DFT results

tetragonal CaMn$_4$Ge$_6$ (space group I$\bar{4}$2m, No. 121)
functional: r²SCAN
magnetic moment: 0.00 μB per atom

Ba16TiSn7S32 (space group P1)
functional: r2SCAN+rVV10
magnetic moment: 0.00 μB per atom